Computed values

Formula	Space group	Method	Result
Ag2CrTe4	Imma, orthorhombic	r2SCAN+rVV10	mean Bader charge (Ag) 0.13 e; mean Bader charge (Cr) 1.00 e; mean Bader charge (Te) -0.32 e
CdPd3O4	Pm-3n, cubic	DFT-r2SCAN	mean Bader charge (Cd) 1.34 e; mean Bader charge (Pd) 0.86 e; mean Bader charge (O) -0.98 e
C16H30Cl4N4O2U	P-1, triclinic	r2SCAN+rVV10	mean Bader charge (N) -1.34 e; mean Bader charge (H) 0.06 e; mean Bader charge (U) 2.87 e; mean Bader charge (C) 0.32 e; mean Bader charge (O) -0.94 e; mean Bader charge (Cl) -0.68 e
Mg2FeAsO6	R3	r2SCAN+U	mean Bader charge (Mg) 1.76 e; mean Bader charge (Fe) 1.93 e; mean Bader charge (As) 2.85 e; mean Bader charge (O) -1.38 e
Ca5Ge2Sb2	Cmce, orthorhombic	r2SCAN+rVV10	mean Bader charge (Ca) 1.38 e; mean Bader charge (Ge) -1.49 e; mean Bader charge (Sb) -1.96 e
La3Mg2Pd4	C2/m, monoclinic	DFT-r2SCAN	mean Bader charge (La) 1.43 e; mean Bader charge (Mg) 1.37 e; mean Bader charge (Pd) -1.76 e
Bi3CoO6	Cmc21	r2SCAN+U	mean Bader charge (Bi) 1.95 e; mean Bader charge (Co) 1.56 e; mean Bader charge (O) -1.24 e
Ti2Ni9Pd	P4/mmm, tetragonal	DFT-r2SCAN	mean Bader charge (Ti) 1.45 e; mean Bader charge (Ni) -0.28 e; mean Bader charge (Pd) -0.39 e
PbAl2Cl8	C2/c	r2SCAN+rVV10	mean Bader charge (Pb) 1.37 e; mean Bader charge (Al) 2.46 e; mean Bader charge (Cl) -0.79 e
KCaCrO4	P21/m, monoclinic	r2SCAN+U	mean Bader charge (K) 0.88 e; mean Bader charge (Ca) 1.61 e; mean Bader charge (Cr) 2.04 e; mean Bader charge (O) -1.13 e
YAgSi	Pnma, orthorhombic	DFT-r2SCAN	mean Bader charge (Y) 1.68 e; mean Bader charge (Ag) -0.54 e; mean Bader charge (Si) -1.13 e
TiVMo2O6	R3, rhombohedral	r2SCAN+U	mean Bader charge (Ti) 2.33 e; mean Bader charge (V) 1.62 e; mean Bader charge (Mo) 1.93 e; mean Bader charge (O) -1.30 e
Rb2PbO3	Cmc21, orthorhombic	DFT-r2SCAN	mean Bader charge (Rb) 0.85 e; mean Bader charge (Pb) 1.92 e; mean Bader charge (O) -1.20 e
UO2(O2)·4H2O	C2/c, monoclinic	r2SCAN+rVV10	mean Bader charge (U) 3.05 e; mean Bader charge (O) -1.03 e; mean Bader charge (H) 0.64 e
Pt2CuZn	Fm-3m	DFT-r2SCAN	mean Bader charge (Pt) -0.54 e; mean Bader charge (Cu) 0.38 e; mean Bader charge (Zn) 0.69 e
RbPbCuCl5	C2/c, monoclinic	r2SCAN+U+rVV10	mean Bader charge (Rb) 0.88 e; mean Bader charge (Pb) 1.35 e; mean Bader charge (Cu) 1.00 e; mean Bader charge (Cl) -0.65 e
SrAu2Al2	I4/mmm	DFT-r2SCAN	mean Bader charge (Sr) 1.42 e; mean Bader charge (Au) -1.80 e; mean Bader charge (Al) 1.09 e
Ti5B2As	I4/mcm, tetragonal	DFT-r2SCAN	mean Bader charge (Ti) 1.15 e; mean Bader charge (B) -1.83 e; mean Bader charge (As) -2.09 e
Ti3Mn3Ge2Si	P-62m	DFT-r2SCAN	mean Bader charge (Ti) 1.30 e; mean Bader charge (Mn) 0.15 e; mean Bader charge (Ge) -1.56 e; mean Bader charge (Si) -1.24 e
Ba2YCoO5	P21/c, monoclinic	r2SCAN+U	mean Bader charge (Ba) 1.55 e; mean Bader charge (Y) 2.19 e; mean Bader charge (Co) 1.54 e; mean Bader charge (O) -1.37 e
MoPd4Pt4	I4/mmm, tetragonal	DFT-r2SCAN	mean Bader charge (Mo) 1.26 e; mean Bader charge (Pd) -0.05 e; mean Bader charge (Pt) -0.26 e
CaPt2Zn3	Cmcm, orthorhombic	DFT-r2SCAN	mean Bader charge (Ca) 1.44 e; mean Bader charge (Pt) -1.12 e; mean Bader charge (Zn) 0.27 e
C8H4BrN2OTl	P21/c, monoclinic	r2SCAN+rVV10	mean Bader charge (Tl) 0.79 e; mean Bader charge (C) 0.19 e; mean Bader charge (O) -0.71 e; mean Bader charge (N) -0.90 e; mean Bader charge (H) 0.08 e; mean Bader charge (Br) -0.08 e
C18H54B2P2Si4	P-1, triclinic	r2SCAN+rVV10	mean Bader charge (Si) 2.90 e; mean Bader charge (B) 1.72 e; mean Bader charge (C) -0.89 e; mean Bader charge (P) 1.67 e; mean Bader charge (H) -0.04 e
Na3Ca4(PO4)3(TeO3)	P63, hexagonal	DFT-r2SCAN	mean Bader charge (Na) 0.89 e; mean Bader charge (Ca) 1.65 e; mean Bader charge (P) 3.87 e; mean Bader charge (Te) 2.32 e; mean Bader charge (O) -1.55 e
kappa-phase Zr9Mo4O3	-	DFT-r2SCAN	mean Bader charge (Zr) 1.03 e; mean Bader charge (Mo) -1.19 e; mean Bader charge (O) -1.49 e
FeRhCu	P4/nmm, tetragonal	DFT-r2SCAN	mean Bader charge (Fe) 0.41 e; mean Bader charge (Rh) -0.51 e; mean Bader charge (Cu) 0.09 e
Rb2GeF6	P-3m1	DFT-r2SCAN	mean Bader charge (Rb) 0.93 e; mean Bader charge (Ge) 2.78 e; mean Bader charge (F) -0.77 e
NbVMnNi9	R3m, rhombohedral	DFT-r2SCAN	mean Bader charge (Nb) 1.27 e; mean Bader charge (V) 1.16 e; mean Bader charge (Mn) 0.77 e; mean Bader charge (Ni) -0.36 e
Ba4In2O7	Cmcm, orthorhombic	r2SCAN+rVV10	mean Bader charge (Ba) 1.51 e; mean Bader charge (In) 1.86 e; mean Bader charge (O) -1.40 e
Ti6MoZn5	Cmmm, orthorhombic	DFT-r2SCAN	mean Bader charge (Ti) 1.14 e; mean Bader charge (Mo) -1.45 e; mean Bader charge (Zn) -1.08 e
Sr2RhAs	P21/m	r2SCAN+rVV10	mean Bader charge (Sr) 1.30 e; mean Bader charge (Rh) -1.26 e; mean Bader charge (As) -1.34 e